Calculated properties

SnSiGe4C2 (No. 6) / r2SCAN meta-GGA / density: 5.741 g/cm³ / average distance from each atom to its closest neighbor: 2.085 angstrom / a-axis length: 5.521 angstrom / lattice constant b: 2.733 angstrom / lattice constant c: 8.848 angstrom / cell angle beta (conventional cell): 92.12 deg
Co3Pt (No. 139) / r2SCAN meta-GGA / density: 12.7 g/cm³
GaTaO4 (No. 30) / HSE06 hybrid DFT / density: 8.197 g/cm³ / average distance from each atom to its closest neighbor: 1.926 angstrom / a-axis length: 4.936 angstrom / lattice constant b: 4.634 angstrom / lattice constant c: 5.574 angstrom / average bond length from Ga to its 2 closest atoms: 1.958 angstrom
BaZnBiF (P4/nmm) / r2SCAN meta-GGA / density: 7.116 g/cm³ / average distance from each atom to its closest neighbor: 2.749 angstrom / a-axis length: 4.537 angstrom / average distance from the Zn site to its 8 nearest neighbors: 3.017 angstrom
VZnCd2Al3 (No. 12) / DFT (PBEsol) / density: 5.708 g/cm³ / average distance from each atom to its closest neighbor: 2.711 angstrom / a-axis length: 9.317 angstrom / lattice constant b: 5.545 angstrom / lattice constant c: 5.684 angstrom / cell angle beta (conventional cell): 123.3 deg
CePdZn (No. 62) / r2SCAN meta-GGA / density: 8.32 g/cm³
Th2CuAl2Si3 (P3m1) / r2SCAN meta-GGA / density: 6.72 g/cm³ / energy relative to competing phases: 55 meV per atom / cohesive energy (E_coh): 5.13 eV/atom / N(EF): 0.28 per eV per atom
LiLuF4 (I41/a) / r2SCAN meta-GGA / density: 6.24 g/cm³ / energy relative to competing phases: -23 meV per atom / cohesive energy (E_coh): 5.58 eV/atom; vs measured: density = 6.19 g/cm³ (scheelite, single crystal)
RbAlTiO4 (No. 173) / r²SCAN+rVV10 / density: 3.17 g/cm³ / energy relative to competing phases: 21 meV per atom / cohesive energy (E_coh): 6.07 eV/atom
PrNi12B6 (No. 36) / r2SCAN meta-GGA / density: 7.88 g/cm³ / energy relative to competing phases: -73 meV per atom / N(EF): 0.45 per eV per atom
LaIr2Be2 (No. 139) / r2SCAN meta-GGA / density: 11.21 g/cm³ / cohesive energy (E_coh): 5.70 eV/atom / N(EF): 0.339 per eV per atom
a-Cu53Ni33Si14 / r2SCAN meta-GGA (remark: a learned potential made the glass) / density: 8.299 g/cm³ / ⟨CN⟩: 12.127 / mean bond length ⟨d⟩: 2.514 angstrom / formation energy E_f: -0.076 eV/atom
Zr6NbN8 (P4332) / r2SCAN meta-GGA / density: 6.72 g/cm³ / energy relative to competing phases: 34 meV per atom / cohesive energy (E_coh): 7.02 eV/atom / N(EF): 0.39 per eV per atom
VIr2Ga (No. 225) / r2SCAN meta-GGA / density: 14.92 g/cm³ / average distance from each atom to its closest neighbor: 2.633 angstrom / a-axis length: 6.081 angstrom / average distance from the Ir site to its 8 nearest neighbors: 2.633 angstrom
Ti2CrNi9 (No. 123) / r2SCAN meta-GGA / density: 8.30 g/cm³
GeTeS (No. 15) / r²SCAN+rVV10 / density: 4.23 g/cm³ / energy relative to competing phases: 165 meV per atom / cohesive energy (E_coh): 3.27 eV/atom; vs measured: GeTeS (α): density = 5.1 g/cm³
GaSi4As (No. 44) / r2SCAN meta-GGA / density: 3.39 g/cm³ / energy relative to competing phases: 63 meV per atom / cohesive energy (E_coh): 4.15 eV/atom
LaAu3O6 (No. 15) / r2SCAN meta-GGA / density: 9.31 g/cm³ / energy relative to competing phases: 64 meV per atom / cohesive energy (E_coh): 4.22 eV/atom
glassy 46Nb2O5–32.1ZrO2–14.6TiO2–7.3SiO2 (mol%) / r²SCAN+rVV10 (remark: a learned potential made the glass) / density: 4.370 g/cm³ / Young's modulus: 84.246 GPa / average cation coordination number: 5.669 / mean bond length ⟨d⟩: 1.981 angstrom / formation energy E_f: -3.053 eV/atom
Mn2HfGeN4 (No. 8) / r2SCAN meta-GGA (remark: not the ground state) / density: 5.814 g/cm³ / average distance from each atom to its closest neighbor: 1.910 angstrom / a-axis length: 9.328 angstrom / lattice constant b: 5.701 angstrom / lattice constant c: 5.422 angstrom / cell angle beta (conventional cell): 124.3 deg